Calculated properties

Within PBEsol, harmonic, BaAgCu₃Se₃ (barium silver copper selenide) (Cmcm) (element: Cu) is found to have a root-mean-square displacement of Cu along one axis at 298 K by PBEsol of 0.148 Å.